Computed values

crystal, symmetry, method, lowest ω_opt(Γ) (< 0 if imaginary) [cm⁻¹], isotropically averaged linear thermal expansion coefficient (TEC) at 300 K [ppm/°C], Grüneisen parameter at 300 K, C_p at 300 K [J/(mol K)], S_298.15 [J/(mol K)]
ordered In₀.₂₅Al₀.₇₅Sb, "P4̄m2, No. 115", PET-OMAD-S (machine-learned potential), 44.18, 2.695, 0.309, 46.34, 71.60
ordered InP₀.₂₅As₀.₂₅Sb₀.₅, "P4̄2m, No. 111", GGA-PBEsol, 41.43, 4.119, 0.481, 47.64, 81.42